Computed values

crystal & space group & method & elastic modulus c44 [GPa] & elastic modulus c55 [GPa] & elastic modulus c66 [GPa] \\
\hline
orthorhombic-I ZrO2 & Pbca & r²SCAN & 127 & 99.0 & 93.4 \\